Calculated properties

crystal; space group; theory; DOS at E_F [per eV per atom]
orthorhombic Y6Ru5Cu; Cmmm; r²SCAN; 0.51
La5P4F; I4; r2SCAN+rVV10; 0.33
monoclinic Sc2FeZn6; C2/m; r²SCAN; 0.47
YAlGe; Cmcm; r²SCAN; 0.26
rhombohedral ScMgBi2; R3m; r2SCAN+rVV10; 0.49
monoclinic Ba3Sr4Ca3; Pm; r²SCAN; 0.73
orthorhombic Sc3Rh4P4; Immm; r²SCAN; 0.38
CoPd2Pt9; P4/mmm; r²SCAN; 1.31